DFT results

Ge₃Pt₈Si (#187) / MACE-MPA-0 (machine-learned potential) / unit-cell volume: 190.2 Å³ / number of formula units Z: 1 / volume per atom: 15.85 Å³
HfZrTiTe6 (P3m1) / HSE06+D3(BJ) / cell volume V (Z = 1): 240.1 Å³
F₅NaPb₂ (#139) / rev-vdW-DF2 / unit-cell volume (16 atoms): 278.6 Å³
columbite titania / hybrid DFT (HSE06) / unit cell volume: 121.3 Å³ / number of formula units Z: 4
C₂TiVW (#160) / DFT (PBEsol) / unit cell volume (hexagonal axes, 15 atoms): 163.7 Å³
In2AlGaSe2Te2 (Pm) / PBE+D3(BJ) / conventional cell volume: 236.0 Å³ / number of formula units Z: 1
α-CsPbI3 (Pm-3m) / RPBE / unit-cell volume: 282.0 Å³ / number of formula units Z: 1
CGe₇ (#215) / DFT (PBE) / volume of the unit cell: 164.5 Å³ / number of formula units Z: 1
O₄Pb₃Sr (#221) / SevenNet-0 (machine-learned potential) / volume of the unit cell: 145.1 Å³ / number of atoms in the cell: 8
chalcopyrite ZnGeAs2 (I-42d) / DFT (PBEsol) / unit-cell volume (16 atoms): 357.8 Å³
Y4CuO7 (C2/m) / MACE-MPA-0 (machine-learned potential) / cell volume V: 319.3 Å³ / number of formula units Z: 2
LaMg (Fd-3m) / DFT (r2SCAN) / unit-cell volume: 482.6 Å³ / number of atoms in the cell: 16
As₂₆BaLa₂₇ (#221) / r2SCAN+rVV10 / volume of the conventional unit cell (Z = 1): 1410 Å³
AcBiSe (#139) / r2SCAN+rVV10 / unit cell volume (12 atoms): 379.2 Å³
CoMoSi₂Zr (#119) / MACE-MPA-0 (machine-learned potential) / volume of the unit cell: 152.4 Å³ / number of formula units Z: 2 / volume per atom: 15.24 Å³
Cr₂MnO₈Ti (#8) / hybrid DFT (HSE06) / unit cell volume (24 atoms): 263.2 Å³
AgBi₃Sn₂ (#9) / PET-MAD-S 1.6 (machine-learned potential) / conventional cell volume (Z = 4): 902.1 Å³
CdHgSSe (#25) / DFT (LDA) / volume of the unit cell: 104.3 Å³ / number of atoms in the cell: 4
2H-niobium(IV) telluride / r2SCAN+rVV10 / cell volume (6 atoms): 164.6 Å³
Cl₆CsHfK (#11) / DFT (r2SCAN) / volume of the conventional unit cell (18 atoms): 540.9 Å³
Ca₂CdP₂ (#36) / DFT (r2SCAN) / cell volume (Z = 4): 475.0 Å³ / volume per atom: 23.75 Å³
GeS₂SiZr₂ (#115) / DFT (PBEsol) / volume of the conventional unit cell: 101.4 Å³ / number of atoms in the cell: 6 / volume per atom: 16.91 Å³
YNb4N5 (R-3m) / DFT (r2SCAN) / conventional cell volume (hexagonal axes, 30 atoms): 336.0 Å³
CoNi₂PtSi₂ (#99) / vdW-DF2 / unit-cell volume (6 atoms): 78.80 Å³
Cr₅Cs₁₂F₇O₁₆ (#146) / r2SCAN+U / cell volume V (hexagonal axes): 2788 Å³ / number of atoms in the cell: 120 / volume per atom: 23.23 Å³
Zn3P2S8 (I-4m2) / DFT (r2SCAN) / volume of the unit cell (Z = 2): 589.4 Å³ / volume per atom: 22.67 Å³
Cd₂Cs₄S₃Se (#8) / MACE-MPA-0 (machine-learned potential) / cell volume V: 741.0 Å³ / number of formula units Z: 2
GaScSe₅Sr₂ (#36) / r2SCAN+rVV10 / unit cell volume (Z = 4): 920.5 Å³
Co₂Fe₆NiSi₃ (#44) / SOGGA11 / unit cell volume: 279.1 Å³ / number of atoms in the cell: 24
beta-tin(IV) nitride / DFT (PBEsol) / unit cell volume: 232.1 Å³ / number of formula units Z: 2
BaCdSe₂ (#194) / hybrid DFT (HSE06) / unit-cell volume (Z = 2): 230.2 Å³
cobalt digermanide (CoGe₂) (#64) / PET-OMat-S (machine-learned potential) / unit cell volume: 351.7 Å³ / number of formula units Z: 8